Simulation summary

## Pb2MnHfO6 (lead manganese hafnium oxide) [#225]
r2SCAN meta-GGA results
cell volume: 499.6 Å³
number of formula units Z: 4